Calculations on Sr2EuCu2GaO7 [Ima2] (at 300 K) with r²SCAN yield a percentage ratio of third-order to harmonic forces under classical thermal sampling of 19, a four-phonon share of heat-carrying phonon scattering in per cent of 8 and a percentage of κ_lat carried by phonon coherences of 15.
Calculations on monoclinic InMoO4 [P21/c] (T/K = 600) with r2SCAN+U yield a percentage ratio of third-order to harmonic forces under classical thermal sampling of 22, a four-phonon share of heat-carrying phonon scattering in per cent of 10 and a percentage of κ_lat carried by phonon coherences of 23.
With r²SCAN, we obtain for monoclinic Mn2Se4Ti [Cm] (T/K = 300) a percentage ratio of third-order to harmonic forces under classical thermal sampling of 21, a four-phonon share of heat-carrying phonon scattering in per cent of 7 and a percentage of κ_lat carried by phonon coherences of 15.
With r²SCAN, we obtain for GeSi2O6 [C2/c] (at 600 K) a percentage ratio of third-order to harmonic forces under classical thermal sampling of 19.
With r²SCAN, we obtain for alpha-MoSi2 [I4/mmm] (at 600 K) a percentage ratio of third-order to harmonic forces under classical thermal sampling of 16, a four-phonon share of heat-carrying phonon scattering in per cent of 15 and a percentage of κ_lat carried by phonon coherences of 1.
Calculations on CsHoS2 [R-3m] (at 600 K) with r2SCAN+rVV10 yield a percentage ratio of third-order to harmonic forces under classical thermal sampling of 29, a four-phonon share of heat-carrying phonon scattering in per cent of 20 and a percentage of κ_lat carried by phonon coherences of 5.
Calculations on monoclinic NiO4Ta [P2/c] (T/K = 300) with r2SCAN+U yield a percentage ratio of third-order to harmonic forces under classical thermal sampling of 15, a four-phonon share of heat-carrying phonon scattering in per cent of 3 and a percentage of κ_lat carried by phonon coherences of 4.
Calculations on orthorhombic BaCaPb [Pnma] (T/K = 600) with r²SCAN yield a percentage ratio of third-order to harmonic forces under classical thermal sampling of 28, a four-phonon share of heat-carrying phonon scattering in per cent of 31 and a percentage of κ_lat carried by phonon coherences of 11.